First-principles data

According to the RPA on the spins' coupling (on r2SCAN+U's orbitals), Cu3Cr2F17 (C2/m) has a FM stabilisation energy in the random-phase approximation (RPA) of -87 meV per magnetic atom and a RPA energy of the ferromagnetic state relative to the most stable antiparallel order of 87 meV per magnetic atom.
At the the RPA on the spins' coupling (on r2SCAN+U's orbitals) level, CdCuF4 (P21/c, no. 14) (remark: too small to rank the orders) shows a FM stabilisation energy in the random-phase approximation (RPA) of 0.0 meV per magnetic atom.